First-principles data

DFT (r2SCAN) run on IrPdSb4 [P21/c] finished: orbital-resolved DOS at E_F for Ir 5d (eV⁻¹ per Ir atom) = 0.35, orbital-resolved DOS at E_F for Pd 4d (eV⁻¹ per Pd atom) = 0.068, orbital-resolved DOS at E_F for Sb 5s (eV⁻¹ per Sb atom) = 0.028, orbital-resolved DOS at E_F for Sb 5p (eV⁻¹ per Sb atom) = 0.55
DFT (r2SCAN) run on CaP2U [R-3m] finished: orbital-resolved DOS at E_F for Ca 3d (eV⁻¹ per Ca atom) = 0.22, orbital-resolved DOS at E_F for U 6d (eV⁻¹ per U atom) = 0.41, orbital-resolved DOS at E_F for U 5f (eV⁻¹ per U atom) = 1.41, orbital-resolved DOS at E_F for P 3p (eV⁻¹ per P atom) = 0.071